Calculated properties

- W3Ni2 [C2/m]: EAM (force field) bulk modulus B 190 GPa
- Sr$_3$CaO$_4$ [Pm-3m, cubic]: r2SCAN bulk modulus B 98 GPa